Q: What does r2SCAN give for Ir4Si3 in Pnma?
A: The net magnetization is 0.00 μB per atom.

Task: estimate the r²SCAN+rVV10 result for Na6TlBr8 in Fm-3m, #225.
Answer: net magnetization 0.00 μB per atom

Task: estimate the r2SCAN result for L21 Au2TiIn.
Answer: net magnetization 0.00 μB per atom

Q: What does r2SCAN give for Mn5Co6As in Cmmm, #65?
A: The net magnetization is 1.83 μB per atom.

Q: What does PBEsol+SOC give for Sr2Cr3As2O2 in I-4m2, #119?
A: The net magnetization is 0.36 μB per atom.

Task: estimate the r2SCAN result for Be13B6 in C2/m, #12.
Answer: net magnetization 0.00 μB per atom

Task: estimate the r2SCAN result for LaThN2 in R-3m, #166.
Answer: net magnetization 0.00 μB per atom

Task: estimate the r2SCAN result for Cu2TiO5 in P6_3/mmc, #194.
Answer: net magnetization 0.00 μB per atom

Task: estimate the r²SCANh result for Ca6TiO8 in Fm-3m, #225.
Answer: net magnetization 0.00 μB per atom

Q: What does HSE06 give for a sheet of MnSeTe (2L, θ = 180°, Se atop Se)?
A: The net magnetization is 1.01 μB per atom.

Q: What does PBEsol+U give for MnGa2Se4 in I-4, #82 (90° spin-spiral state)?
A: The net magnetization is 0.00 μB per atom.

Task: estimate the PBEsol result for Y3SiSe2 in I4/mmm.
Answer: net magnetization 0.00 μB per atom